Simulation summary

| crystal | space group | functional | result |
|---|---|---|---|
| MgAg2GeO4 | No. 82 | r²SCAN+D3(BJ)-ATM | unit cell volume (16 atoms) 217.7 Å³ |
| MgPdHg2 | No. 225 | DFT-r2SCAN | unit cell volume (16 atoms) 295.4 Å³ |
| Cd3Se2Te | P63mc | DFT-PBEsol | unit cell volume (Z = 2) 362.2 Å³; volume per atom 30.19 Å³ |
| CsLaO2 | No. 166 | DFT-PBEsol | unit cell volume (hexagonal axes, 12 atoms) 246.9 Å³ |